triclinic AgCoZr2F11 (No. 2) was studied in r2SCAN (remark: another spin order may be lower), where its magnetic moment equals 3.0 μB per formula unit.
tetragonal Sr2Cu2ZnO2S2 (No. 139) was studied in HSE06, where its magnetic moment per formula unit equals 0.00 μB.
Within r2SCAN, hexagonal NbC (No. 187) is found to have a total moment μ_tot of 0.6 μB per formula unit.
TiFeO3 (Cmcm) was studied in PBE (remark: other calculations of this phase find no net moment), where its magnetic moment equals 4.0 μB/formula unit.
Within r2SCAN+rVV10, cubic RbKPd (No. 216) is found to have a magnetic moment of 0.00 μB per formula unit.
Within HSE06, tetragonal BaXeF8 (No. 89) is found to have a magnetic moment of 0.00 μB/formula unit.
Within PBE, rhombohedral NiPt (No. 166) is found to have a net moment m per formula unit of 1.04 μ_B.
RbNa3SnO3 (P-3) was studied in r2SCAN, where its total spin moment per formula unit equals 0.00 μB.